Simulation summary

Within r2SCAN+rVV10, monoclinic CuAlP2S6 in P2_1, no. 4 is found to have a M_tot of 0.00 μB per formula unit.
Within r2SCAN, orthorhombic Sc3Pt in Pnma, no. 62 is found to have a magnetic moment of 0.00 μB/formula unit.
cubic Sr2RuVO6 in Fm-3m, no. 225 was studied in r2SCAN, where its total spin moment equals 1.0 μB/formula unit.
Within r2SCAN, Ti5Al2C4 in R-3m is found to have a magnetic moment of 0.00 μB/formula unit.
Within SOGGA, monoclinic HfTa2CrC4 in C2/m, no. 12 (remark: another spin order may be lower) is found to have a total magnetization per formula unit of 2.11 μ_B.
Sn2MoTe5 in P-3m1 was studied in r2SCAN+rVV10 (remark: the magnetic order is undecided), where its net magnetic moment equals 0.00 μB/formula unit.
CoPdAu2Ni3 in Imm2 was studied in HSE06 (remark: another spin order may be lower), where its total magnetic moment equals 5.17 μB/formula unit.
monoclinic Na3Np2TaN6 in C2/m, no. 12 was studied in r2SCAN, where its total magnetic moment equals 4.00 μB/formula unit.
Within r2SCAN, orthorhombic MgSi2P2S2 in Fdd2, no. 43 is found to have a total magnetization per formula unit of 0.00 μ_B.
orthorhombic CoPt3Al2 in Pmma, no. 51 was studied in PBE, where its total magnetic moment equals 0.00 μB per formula unit.
tetragonal Cs2NiF4 in I4/mmm, no. 139 was studied in HSEsol, where its total magnetization per formula unit equals 0.00 μ_B.
Within TM, rhombohedral W2CrMn3 in R-3m, no. 166 is found to have a magnetic moment of 1.24 μB/formula unit.